Compound, Space group, Theory, Result
Ac1 La1 Te1, #139, r²SCAN+rVV10, cell volume V (Z = 4) 409.1 Å³
CuS, C2/c, PBEsol, unit cell volume 123.5 Å³; number of atoms in the cell 8; volume per atom 15.44 Å³
YMnCoGe2, I-4m2, PET-OMat-S (machine-learned potential), volume of the unit cell (Z = 2) 165.8 Å³
skutterudite KCo4Sb12, -, PBE, volume of the unit cell (34 atoms) 779.3 Å³; volume per atom 22.92 Å³
Ba3 Bi4 I12 Sr9, #223, r²SCAN+rVV10, cell volume V 2480 Å³; number of formula units Z 2; volume per atom 44.28 Å³
O13 Sn3 Ta4, #160, r²SCAN, "volume of the conventional unit cell (hexagonal axes, Z = 3) 893.4 Å³"
Cu1 H1 Mg1 O5 V1, #19, r²SCAN, cell volume 366.8 Å³; number of atoms in the cell 36
Mg1 O4 Zn3, #156, rigid-ion Morse (force field), volume of the conventional unit cell (8 atoms) 93.88 Å³